{"compound": "KSnH", "space_group": "#11", "system": "(010)-oriented surface, film thickness 6.9 Å", "method": "r²SCAN", "film thickness t from the outermost nuclear positions [Å]": 4.610, "smallest interatomic separation [Å]": 1.794}